r2SCAN predicts that AgMnSnSe4 [Imma] has a F_vib including zero-point energy at 50 K of 23 meV/atom, a F_vib including zero-point energy at 100 K of 17 meV/atom, a F_vib including zero-point energy at 200 K of -8 meV/atom, a F_vib including zero-point energy at 298 K of -44 meV/atom, a F_vib including zero-point energy at 600 K of -199 meV/atom and a F_vib including zero-point energy at 1000 K of -465 meV/atom.

r2SCAN predicts that Fe₂Si [P3̄m1] has a F_vib including zero-point energy at 50 K of 52 meV/atom, a F_vib including zero-point energy at 100 K of 51 meV/atom, a F_vib including zero-point energy at 200 K of 43 meV/atom, a F_vib including zero-point energy at 298 K of 26 meV/atom, a F_vib including zero-point energy at 600 K of -65 meV/atom and a F_vib including zero-point energy at 1000 K of -245 meV/atom.

r2SCAN+U predicts that wurtzite MnO [P6₃mc] has a F_vib including zero-point energy at 50 K of 54 meV/atom, a F_vib including zero-point energy at 100 K of 52 meV/atom, a F_vib including zero-point energy at 200 K of 40 meV/atom, a F_vib including zero-point energy at 298 K of 19 meV/atom, a F_vib including zero-point energy at 600 K of -82 meV/atom and a F_vib including zero-point energy at 1000 K of -273 meV/atom.

r2SCAN predicts that Ba₂MgSeO₆ [Fm3̄m] has a F_vib including zero-point energy at 50 K of 61 meV/atom, a F_vib including zero-point energy at 100 K of 59 meV/atom, a F_vib including zero-point energy at 200 K of 50 meV/atom, a F_vib including zero-point energy at 298 K of 33 meV/atom, a F_vib including zero-point energy at 600 K of -57 meV/atom and a F_vib including zero-point energy at 1000 K of -233 meV/atom.

r2SCAN gives Ag₂MnGeS₄ [I4̄] a F_vib including zero-point energy at 50 K of 33 meV/atom, a F_vib including zero-point energy at 100 K of 28 meV/atom, a F_vib including zero-point energy at 200 K of 6 meV/atom, a F_vib including zero-point energy at 298 K of -26 meV/atom, a F_vib including zero-point energy at 600 K of -166 meV/atom and a F_vib including zero-point energy at 1000 K of -410 meV/atom.

r2SCAN gives CdGaAsS [R3m] a F_vib including zero-point energy at 50 K of 32 meV/atom, a F_vib including zero-point energy at 100 K of 28 meV/atom, a F_vib including zero-point energy at 200 K of 8 meV/atom, a F_vib including zero-point energy at 298 K of -23 meV/atom, a F_vib including zero-point energy at 600 K of -159 meV/atom and a F_vib including zero-point energy at 1000 K of -398 meV/atom.

r2SCAN gives Tb(SeO₃)Cl [Pnma] a F_vib including zero-point energy at 50 K of 56 meV/atom, a F_vib including zero-point energy at 100 K of 53 meV/atom, a F_vib including zero-point energy at 200 K of 37 meV/atom, a F_vib including zero-point energy at 298 K of 13 meV/atom, a F_vib including zero-point energy at 600 K of -97 meV/atom and a F_vib including zero-point energy at 1000 K of -300 meV/atom.

r2SCAN predicts that KNaTiO₃ [C2/c] has a F_vib including zero-point energy at 50 K of 60 meV/atom, a F_vib including zero-point energy at 100 K of 58 meV/atom, a F_vib including zero-point energy at 200 K of 46 meV/atom, a F_vib including zero-point energy at 298 K of 27 meV/atom, a F_vib including zero-point energy at 600 K of -69 meV/atom and a F_vib including zero-point energy at 1000 K of -253 meV/atom.

r2SCAN predicts that Bi₄Ru₂O₁₁ [P1̄] has a F_vib including zero-point energy at 50 K of 55 meV/atom, a F_vib including zero-point energy at 100 K of 53 meV/atom, a F_vib including zero-point energy at 200 K of 40 meV/atom, a F_vib including zero-point energy at 298 K of 19 meV/atom, a F_vib including zero-point energy at 600 K of -84 meV/atom and a F_vib including zero-point energy at 1000 K of -276 meV/atom.

r2SCAN gives Co₃Ir₂ [C2/m] a F_vib including zero-point energy at 50 K of 29 meV/atom, a F_vib including zero-point energy at 100 K of 26 meV/atom, a F_vib including zero-point energy at 298 K of -22 meV/atom, a F_vib including zero-point energy at 600 K of -157 meV/atom and a F_vib including zero-point energy at 1000 K of -394 meV/atom.

r2SCAN+rVV10 predicts that NH4Gd(C2O4)2·H2O [P2/c] has a F_vib including zero-point energy at 50 K of 171 meV/atom, a F_vib including zero-point energy at 100 K of 170 meV/atom, a F_vib including zero-point energy at 200 K of 163 meV/atom, a F_vib including zero-point energy at 298 K of 150 meV/atom, a F_vib including zero-point energy at 600 K of 88 meV/atom and a F_vib including zero-point energy at 1000 K of -36 meV/atom.

r2SCAN gives Ba₂H₃I [P3̄m1] a F_vib including zero-point energy at 50 K of 73 meV/atom, a F_vib including zero-point energy at 100 K of 68 meV/atom, a F_vib including zero-point energy at 200 K of 50 meV/atom, a F_vib including zero-point energy at 298 K of 25 meV/atom, a F_vib including zero-point energy at 600 K of -86 meV/atom and a F_vib including zero-point energy at 1000 K of -286 meV/atom.